LiAuF4 (lithium tetrafluoroaurate) (No. 140)
functional: r²SCAN+rVV10
calculated density: 6.48 g/cm³
formation energy ΔE_cp relative to the most competing phases: 45 meV/atom
E_coh per atom: 3.38 eV per atom

VW (No. 221)
functional: DFT (PBEsol)
calculated density: 13.75 g/cm³
mean nearest-neighbor separation: 2.641 angstrom
mean separation ⟨d⟩ between vanadium and its 8 closest neighbors: 2.641 angstrom
mean separation ⟨d⟩ between tungsten and its 8 closest neighbors: 2.641 angstrom

ordered Sr1.5Ca0.5Bi (No. 71)
functional: DFT (r2SCAN)
calculated density: 5.25 g/cm³
formation energy ΔE_cp relative to the most competing phases: 21 meV/atom
E_coh per atom: 2.97 eV per atom

ZrSb2 (zirconium diantimonide) (No. 129)
functional: DFT (PBEsol)
calculated density: 7.79 g/cm³
total DOS at the Fermi energy: 0.42 per eV per atom

PtBe (No. 221)
functional: DFT (r2SCAN)
calculated density: 14.96 g/cm³
E_coh per atom: 5.50 eV per atom
total DOS at the Fermi energy: 0.41 per eV per atom

Ac4NiMn3O12 (No. 148)
functional: hybrid DFT (HSE06)
calculated density: 8.97 g/cm³

RhPb2 (No. 139)
functional: DFT (PBE)
calculated density: 11.74 g/cm³
formation energy ΔE_cp relative to the most competing phases: 67 meV/atom
E_coh per atom: 3.86 eV per atom
total DOS at the Fermi energy: 0.83 per eV per atom

LiCa6Al (No. 139)
functional: DFT (r2SCAN)
calculated density: 1.61 g/cm³
formation energy ΔE_cp relative to the most competing phases: 25 meV/atom
E_coh per atom: 2.27 eV per atom
total DOS at the Fermi energy: 0.98 per eV per atom

Tl3CrF6 (Fm-3m)
functional: r²SCAN+U
calculated density: 7.11 g/cm³
formation energy ΔE_cp relative to the most competing phases: 25 meV/atom

SrPd9As2P3 (P63/mmc)
functional: DFT (r2SCAN)
calculated density: 8.14 g/cm³
formation energy ΔE_cp relative to the most competing phases: 41 meV/atom
E_coh per atom: 4.22 eV per atom
total DOS at the Fermi energy: 0.49 per eV per atom

Ca2ScTaO6 (P21/c)
functional: DFT (r2SCAN)
calculated density: 5.48 g/cm³
formation energy ΔE_cp relative to the most competing phases: -31 meV/atom
E_coh per atom: 6.82 eV per atom

BiCdO2Cl (No. 11)
functional: DFT (r2SCAN)
calculated density: 6.79 g/cm³
formation energy ΔE_cp relative to the most competing phases: -31 meV/atom
E_coh per atom: 3.45 eV per atom